Compound  Space group  Functional  Result
monoclinic MnCaKO₄  Cm, no. 8  r2SCAN+U  volume of the unit cell (28 atoms) 424.2 Å³
monoclinic In₅AgCa₆  P2/m, no. 10  r2SCAN  volume of the unit cell (12 atoms) 333.4 Å³; volume per atom 27.78 Å³